Calculated properties

crystal  space group  theory  result  measured
Ti₃Hf₂Ge₄  P2₁/c  r2SCAN  energy above hull 0.0 meV/atom; cohesive energy 5.52 eV/atom; states at Fermi level 0.60 per eV per atom; unenhanced Sommerfeld coefficient 12.69 mJ/(mol K²); density 8.70 g/cm³; formation energy with spin-orbit coupling -0.815 eV/atom  -
Hf₂GeAs  R3̄m  r2SCAN  energy above hull 26 meV/atom; cohesive energy 5.77 eV/atom; states at Fermi level 0.38 per eV per atom; unenhanced Sommerfeld coefficient 3.56 mJ/(mol K²); density 10.58 g/cm³; formation energy with spin-orbit coupling -0.901 eV/atom  -
Mn₂PaSi₂C  P4/mmm  r2SCAN  energy above hull 4 meV/atom; cohesive energy 5.43 eV/atom; states at Fermi level 0.59 per eV per atom; unenhanced Sommerfeld coefficient 8.28 mJ/(mol K²); density 8.23 g/cm³; formation energy with spin-orbit coupling -0.478 eV/atom  -
Sc2Ti4Ga3C3  C2/c  r2SCAN  energy above hull 18 meV/atom; cohesive energy 5.68 eV/atom; states at Fermi level 0.33 per eV per atom; unenhanced Sommerfeld coefficient 9.5 mJ/(mol K²); density 5.07 g/cm³  -
NiHf₂P₂  P6₃/mmc  r2SCAN  energy above hull 0.0 meV/atom; cohesive energy 6.12 eV/atom; states at Fermi level 0.14 per eV per atom; unenhanced Sommerfeld coefficient 1.65 mJ/(mol K²); density 10.21 g/cm³; formation energy with spin-orbit coupling -1.289 eV/atom  -
Sn₄Ag₃PtSr₂  P4̄m2  r2SCAN  energy above hull 56 meV/atom; cohesive energy 3.55 eV/atom; states at Fermi level 0.44 per eV per atom; unenhanced Sommerfeld coefficient 10.3 mJ/(mol K²); density 7.77 g/cm³; formation energy with spin-orbit coupling -0.450 eV/atom  -
NiVP₂  Pnma  r2SCAN  energy above hull 5 meV/atom; cohesive energy 4.73 eV/atom; states at Fermi level 0.32 per eV per atom; unenhanced Sommerfeld coefficient 3.04 mJ/(mol K²); density 5.83 g/cm³  -
IrCo  Pmmn  r2SCAN  energy above hull 59 meV/atom; cohesive energy 5.87 eV/atom; states at Fermi level 1.07 per eV per atom; unenhanced Sommerfeld coefficient 5.04 mJ/(mol K²); density 16.42 g/cm³; formation energy with spin-orbit coupling 0.051 eV/atom  -
NiScAs₂  P4/nmm  r2SCAN  energy above hull 110 meV/atom; cohesive energy 4.44 eV/atom; states at Fermi level 0.80 per eV per atom; unenhanced Sommerfeld coefficient 7.52 mJ/(mol K²); density 6.42 g/cm³  -
Al₂Nb₃C  P4₁32  r2SCAN  energy above hull 0.0 meV/atom; cohesive energy 6.24 eV/atom; states at Fermi level 0.29 per eV per atom; unenhanced Sommerfeld coefficient 4.08 mJ/(mol K²); density 6.41 g/cm³  -
Pd₈Mg₂As  P4/mmm  r2SCAN  energy above hull 8 meV/atom; cohesive energy 4.05 eV/atom; states at Fermi level 0.51 per eV per atom; unenhanced Sommerfeld coefficient 13.1 mJ/(mol K²); density 9.45 g/cm³  -
La2NiCuSi4  Amm2  r2SCAN  energy above hull 1 meV/atom; cohesive energy 5.13 eV/atom; states at Fermi level 0.25 per eV per atom; unenhanced Sommerfeld coefficient 4.72 mJ/(mol K²); density 5.80 g/cm³  -
YMg14Mn  Amm2  r2SCAN  energy above hull 48 meV/atom; cohesive energy 1.94 eV/atom; states at Fermi level 0.47 per eV per atom; unenhanced Sommerfeld coefficient 17.6 mJ/(mol K²); density 2.19 g/cm³  -
Cr₃Mo₂W  Cmmm  r2SCAN  energy above hull 171 meV/atom; cohesive energy 4.78 eV/atom; states at Fermi level 0.46 per eV per atom; unenhanced Sommerfeld coefficient 6.48 mJ/(mol K²); density 10.79 g/cm³; formation energy with spin-orbit coupling 0.170 eV/atom  -
Zn₂Zr  P6/mmm  r2SCAN  energy above hull 23 meV/atom; cohesive energy 3.23 eV/atom; states at Fermi level 0.69 per eV per atom; unenhanced Sommerfeld coefficient 4.89 mJ/(mol K²); density 7.22 g/cm³  Zn2Zr (cubic, Fd-3m): density 7.16 g/cm³; Zn2Zr (phase not stated): Sommerfeld coefficient 39.9 mJ/(mol K²) (polycrystal, annealed sputtered material, possible ZrZn3 second phase, ac calorimetry)
Sc3CoNi2  Cmmm  r2SCAN  energy above hull 2 meV/atom; cohesive energy 4.77 eV/atom; states at Fermi level 0.50 per eV per atom; unenhanced Sommerfeld coefficient 7.02 mJ/(mol K²); density 5.51 g/cm³  -
YbBaAsBr  R3m  r2SCAN+rVV10  energy above hull 90 meV/atom; cohesive energy 4.03 eV/atom; states at Fermi level 0.71 per eV per atom; unenhanced Sommerfeld coefficient 6.72 mJ/(mol K²); density 6.14 g/cm³; formation energy with spin-orbit coupling -1.769 eV/atom  -
Zn₄Ag₃MgBa₂  P4̄m2  r2SCAN  energy above hull 85 meV/atom; cohesive energy 2.20 eV/atom; states at Fermi level 0.51 per eV per atom; unenhanced Sommerfeld coefficient 11.9 mJ/(mol K²); density 6.17 g/cm³  -
Rh₂Co₃  I4/mmm  r2SCAN  energy above hull 41 meV/atom; cohesive energy 5.00 eV/atom; states at Fermi level 0.78 per eV per atom; unenhanced Sommerfeld coefficient 9.25 mJ/(mol K²); density 10.29 g/cm³  -
AlB2-type MgB₂  P6/mmm  r2SCAN  energy above hull 0.0 meV/atom; cohesive energy 4.88 eV/atom; states at Fermi level 0.22 per eV per atom; unenhanced Sommerfeld coefficient 1.53 mJ/(mol K²); density 2.66 g/cm³  cohesive energy 323.3 kcal/mol (derived from the formation enthalpy), Sommerfeld coefficient 2.7 mJ/(mol K²) (normal state, from fields up to 16 T, specific heat), density 2.57 g/cm³ (hexagonal, 298 K)
Ni₂Lu₇Te₂  Imm2  r2SCAN  energy above hull 0.0 meV/atom; cohesive energy 4.72 eV/atom; states at Fermi level 0.69 per eV per atom; unenhanced Sommerfeld coefficient 18.0 mJ/(mol K²); density 9.91 g/cm³; formation energy with spin-orbit coupling -0.703 eV/atom  -
La₄NaSe₅  I4/m  r2SCAN+rVV10  energy above hull 12 meV/atom; cohesive energy 5.32 eV/atom; states at Fermi level 0.40 per eV per atom; unenhanced Sommerfeld coefficient 9.5 mJ/(mol K²); density 5.81 g/cm³  -
Ca3Co8B6  Fmmm  r2SCAN  energy above hull 43 meV/atom; cohesive energy 5.04 eV/atom; states at Fermi level 0.36 per eV per atom; unenhanced Sommerfeld coefficient 14.4 mJ/(mol K²); density 5.85 g/cm³  -
ZrP₂  I4/mcm  r2SCAN  energy above hull 0.0 meV/atom; cohesive energy 5.25 eV/atom; states at Fermi level 0.14 per eV per atom; unenhanced Sommerfeld coefficient 1.02 mJ/(mol K²); density 4.84 g/cm³  ZrP2 (Pnma): density 5.098 g/cm³ (X-ray)
Zn₂PtIr  P4/mmm  r2SCAN  energy above hull 14 meV/atom; cohesive energy 4.36 eV/atom; states at Fermi level 0.24 per eV per atom; unenhanced Sommerfeld coefficient 2.24 mJ/(mol K²); density 15.62 g/cm³; formation energy with spin-orbit coupling -0.394 eV/atom  -
Ti₃CTe  Cmcm  r2SCAN  energy above hull 37 meV/atom; cohesive energy 5.56 eV/atom; states at Fermi level 0.57 per eV per atom; unenhanced Sommerfeld coefficient 6.75 mJ/(mol K²); density 6.13 g/cm³; formation energy with spin-orbit coupling -0.765 eV/atom  -
CuTa  P4/nmm  r2SCAN  energy above hull 62 meV/atom; cohesive energy 5.87 eV/atom; states at Fermi level 0.78 per eV per atom; unenhanced Sommerfeld coefficient 3.66 mJ/(mol K²); density 13.68 g/cm³; formation energy with spin-orbit coupling 0.056 eV/atom  -
Ga₄InIrLa  P4/mmm  r2SCAN  energy above hull 46 meV/atom; cohesive energy 4.13 eV/atom; states at Fermi level 0.30 per eV per atom; unenhanced Sommerfeld coefficient 4.90 mJ/(mol K²); density 8.46 g/cm³; formation energy with spin-orbit coupling -0.578 eV/atom  -
Ga₅Ir₆Mn  Cmmm  r2SCAN  energy above hull 0.0 meV/atom; cohesive energy 5.49 eV/atom; states at Fermi level 0.15 per eV per atom; unenhanced Sommerfeld coefficient 4.2 mJ/(mol K²); density 15.56 g/cm³; formation energy with spin-orbit coupling -0.451 eV/atom  -
YHfP2  R-3m  r2SCAN  energy above hull 14 meV/atom; cohesive energy 5.95 eV/atom; states at Fermi level 0.35 per eV per atom; unenhanced Sommerfeld coefficient 3.28 mJ/(mol K²); density 6.82 g/cm³; formation energy with spin-orbit coupling -1.638 eV/atom  -
IrNiCrV  Pmmm  r2SCAN  energy above hull 57 meV/atom; cohesive energy 5.25 eV/atom; states at Fermi level 0.79 per eV per atom; unenhanced Sommerfeld coefficient 7.40 mJ/(mol K²); density 11.65 g/cm³; formation energy with spin-orbit coupling -0.264 eV/atom  -
Mg2Ni21B6  Fm-3m  r2SCAN  energy above hull 0.0 meV/atom; cohesive energy 5.04 eV/atom; states at Fermi level 0.58 per eV per atom; unenhanced Sommerfeld coefficient 39.7 mJ/(mol K²); density 7.90 g/cm³  -